DFT-LDA gives CsNa2TaS4 (I-42m) an electron effective mass of 0.97 m_0.
r2SCAN+U+rVV10 predicts that monoclinic Cs2MoBr4Cl2 (C2/m, monoclinic) has an electron effective mass of 3.90 m_0.
DFT-LDA predicts that BeMgSn2P4 (I-42m) has an electron effective mass of 0.15 m_0.
GGA-PBEsol predicts that RbCdSbF6 (P312) (remark: doubtful) has an electron effective mass of 1.09 m_0.
r2SCAN+rVV10 gives monoclinic cesium calcium neptunium sulfide Cs3Ca2NpS6 (C2/m, monoclinic) an electron effective mass of 3.90 m_0.
r²SCAN predicts that monoclinic KRh(SO4)2 (C2/m, monoclinic) has an electron effective mass of 2.10 m_0.
r2SCAN+rVV10 gives trigonal cesium magnesium ruthenium chloride CsMgRuCl6 (P312, trigonal) an electron effective mass of 30.00 m_0.
r2SCAN+rVV10 predicts that monoclinic ordered Rb0.5K0.5Cl3 (P2/m, monoclinic) has an electron effective mass of 2.00 m_0.